Computed values

According to r2SCAN with HSE06 band edges, a Mn_Sb center in double perovskite Sr₂YSbO₆ (optimal growth conditions for forming the defect) has a formation energy with Fermi level at valence band top (charge -2) of 7.26 eV, a formation energy with Fermi level at valence band top (charge -3) of 12.24 eV and a formation energy with Fermi level at valence band top (charge -4) of 18.15 eV.
At the r2SCAN+rVV10 with HSE06 band edges level, a N_O center in iodyl disulfate in P2₁/c (position 4e, fractional coordinates 0.25, 0.22, 0.81, with the crystal's decomposition phases as atomic reservoirs) shows a formation energy with Fermi level at valence band top (charge +1) of 3.92 eV, a formation energy with Fermi level at valence band top (charge 0) of 4.67 eV and a formation energy with Fermi level at valence band top (charge -1) of 6.70 eV.
At the r2SCAN with HSE06 band edges level, a Zr_Sc center in YSc₃Se₆ in P2₁/m (Wyckoff position 2e (0.71, 0.25, 0.98), at the chemical potential limit most favorable to the defect) shows a formation energy with Fermi level at valence band top (charge +1) of -1.04 eV and a formation energy with Fermi level at valence band top (charge 0) of 0.10 eV.
At the r2SCAN with HSE06 band edges level, Pd on La's site in La2Pd2O5 in P42/m (in the growth that favours it most) (remark: further charges may be stable) shows a formation energy with Fermi level at valence band top (charge 0) of 1.33 eV, a formation energy with Fermi level at valence band top (charge -1) of 2.08 eV, a formation energy with Fermi level at valence band top (charge -2) of 5.66 eV and a formation energy with Fermi level at valence band top (charge -3) of 8.53 eV.